First-principles data

Calculations on CaAg2In2 (C2/m, No. 12) with r2SCAN meta-GGA yield an elastic constant (C46) of 1.0 GPa.